YIn₃O₆ (space group R3); HSE06+BSE; refractive index n at 589 nm with electron-hole interaction: 2.161